Computed values

[PBEsol+DMFT] V-Au-Al-Ga compound V2Au2Al3Ga [Fmmm]: electronic heat capacity coefficient γ = 30.128 mJ/(mol K²)
[r2SCAN+rVV10] Na3ErCl6 [P21/c]: vibrational entropy (50 K) = 56 J/(mol K), vibrational entropy (100 K) = 149 J/(mol K), vibrational entropy (200 K) = 289 J/(mol K), vibrational entropy (298 K) = 382 J/(mol K), vibrational entropy (600 K) = 551 J/(mol K), vibrational entropy (1000 K) = 678 J/(mol K)
[r2SCAN+rVV10] amorphous Hf69Al18Ti13 oxide (remark: a learned potential made the glass): vibrational entropy at 300 K = 2.25 k_B per atom, zero-point energy = 72.2 meV/atom
[r2SCAN] copper magnesium gallium selenide (CuMg2GaSe4) [I-42m]: isochoric heat capacity (50 K) = 63.2 J/(mol K), isochoric heat capacity (100 K) = 123.2 J/(mol K), isochoric heat capacity (200 K) = 172.0 J/(mol K), isochoric heat capacity (298 K) = 185.6 J/(mol K), isochoric heat capacity (600 K) = 196.0 J/(mol K), isochoric heat capacity (1000 K) = 198.4 J/(mol K)
[r2SCAN] Ni-Zn-Sn compound Ni6ZnSn [P-6m2]: energy above hull = 33 meV/atom, states at Fermi level = 0.68 per eV per atom, unenhanced Sommerfeld coefficient = 12.80 mJ/(mol K²), density = 9.38 g/cm³, formation energy with spin-orbit coupling = -0.097 eV/atom
[r2SCAN+rVV10] glassy ZrO2–TiO2–SrO–SiO2 (29 mol% ZrO2, 28 mol% TiO2, 23 mol% SrO, 20 mol% SiO2) (remark: a learned potential made the glass): vibrational entropy at 300 K = 2.27 k_B per atom, zero-point energy = 74.7 meV/atom
[PBEsol+DMFT] Al-Sc-Ru compound AlSc3Ru2 [P4/mmm]: electronic heat capacity coefficient γ = 7.974 mJ/(mol K²)
[PBEsol+DMFT] hafnium titanium carbide (HfTi2C) [Cmmm], (1 0 0) slab, 6.9 Å film: electronic heat capacity coefficient γ = 12.468 mJ/(mol K²)
[r2SCAN] Al7BN8 [Cm]: volume at 300 K = 9.91 Å³/atom, density at 300 K = 3.26 g/cm³, static bulk modulus = 221 GPa, bulk modulus at 0 K = 215 GPa, bulk modulus at 300 K = 214 GPa, heat capacity at constant pressure at 300 K = 237 J/(mol K)
[PBEsol+DMFT] V-Al-Sn compound V6AlSn [Pm-3]: electronic heat capacity coefficient γ = 63.496 mJ/(mol K²)
[r2SCAN] Zr-Mo-Rh compound Zr3MoRh2 [P4/mmm]: energy above hull = 20 meV/atom, cohesive energy = 6.19 eV/atom, states at Fermi level = 0.63 per eV per atom, unenhanced Sommerfeld coefficient = 8.88 mJ/(mol K²), density = 8.87 g/cm³
[r2SCAN] melt-quenched amorphous Ni50W28B22 (at.%) (remark: a learned potential made the glass): states at Fermi level = 0.64 per eV per atom, bare Sommerfeld coefficient = 1.8 ×10⁻⁴ k_B/K per atom